At the PET-MAD, harmonic, at constant volume, on a structure that the potential relaxed and DFT didn't level, BiAl3Te6 (P-31c) shows a harmonic heat capacity at 298 K by a learned potential of 235 J/(mol K).